Calculated properties

According to rigid-ion Morse (force field), zirconium orthosilicate (Cm) has a cell volume of 292.5 Å³ and a number of formula units Z of 2.